First-principles data

Q: What does DFT-r2SCAN give for monoclinic SrLa₂TeO₇ [P2₁/c, No. 14]?
A: The elastic constant (C11) is 152 GPa, the elastic constant (C12) is 71.3 GPa, the elastic constant (C13) is 73.8 GPa, the elastic constant (C22) is 170 GPa, the elastic constant (C23) is 61.2 GPa and the elastic constant (C33) is 176 GPa.

Q: What does r²SCAN+rVV10 give for the (102) surface of Cd2TeSe [I-42d] (ending in Cd over Cd2Te2Se2)?
A: The calculated gap at face is 1.03 eV.